We ran r2SCAN+rVV10 on Au2AlTe3 (#9) and found that its Drude plasma energy ħΩ_p is 2.66 eV, its RMS Fermi velocity is 4.48 ×10⁵ m/s, its ρλ is 33.0 ×10⁻¹⁶ Ω m², its lowest plasma frequency ωp is 2.37 eV, its maximum plasma energy ħω_p is 3.07 eV and its product of resistivity and electron mean free path along the most favourable axis is 24.1 ×10⁻¹⁶ Ω m².
When the (010) surface of BaBi2O5 (Cmcm) (ending in 3 O over 2 Bi) is calculated with DFT-r2SCAN, the isotropic part of the surface stress tensor (positive for tension) is 1.3 N/m.
We ran r2SCAN+D4 on KInO2 (#194) (+2% biaxial strain in the (11-20) plane, other dimensions held) and found that its softest optical mode frequency at q = 0 (negative if unstable) is 48.80 cm^-1, its mean high-frequency relative permittivity is 3.616 and its direction-averaged n(0) is 1.902.
We ran DFT-r2SCAN on Cu2AgZn8 (#12) and found that its 44 component of the elastic stiffness tensor in Voigt notation is 65.3 GPa, its 55 component of the elastic stiffness tensor in Voigt notation is 28.8 GPa, its 66 component of the elastic stiffness tensor in Voigt notation is 61.1 GPa, its 15 component of the elastic stiffness tensor in Voigt notation is -18.6 GPa, its 25 component of the elastic stiffness tensor in Voigt notation is 11.3 GPa and its 35 component of the elastic stiffness tensor in Voigt notation is 14.6 GPa.